Simulation summary

crystal, symmetry, functional, DMC cohesive energy [eV/atom]
Sr2BaO3, P-3m1, diffusion Monte Carlo on cohesion (with LDA's fixed nodes), 5.14
Ba2TeSe2, I4/mmm, diffusion Monte Carlo on cohesion (with LDA's fixed nodes), 4.07
Ca2BN2Cl, Pnma, diffusion Monte Carlo on cohesion (with LDA's fixed nodes), 5.20